We ran DFT (r2SCAN) on TaCo2 (Cmmm) and found that its unit cell volume is 149.2 Å³, its number of atoms in the cell is 12 and its volume per atom is 12.44 Å³.